First-principles data

compound & space group & theory & result \\
\hline
MnSi2B12 & Pnma & DFT (r2SCAN) & unit cell volume 559.8 Å³; number of formula units Z 4 \\
Ta$_{2}$W$_{2}$Mo & No. 107 & HSE12s & unit cell volume (10 atoms) 164.5 Å³; volume per atom 16.45 Å³ \\
LaAsS3 & Pna21 & DFT (r2SCAN) & unit cell volume 479.0 Å³; number of atoms in the cell 20; volume per atom 23.95 Å³ \\
face-centered tetragonal indium & - & PET-OMAD-S (machine-learned potential) & unit cell volume 51.63 Å³; number of atoms in the cell 2 \\